Computed values

With r2SCAN meta-GGA, we obtain for SrCa$_{3}$ (C2/m) a field gradient's asymmetry (Sr) of 0.81.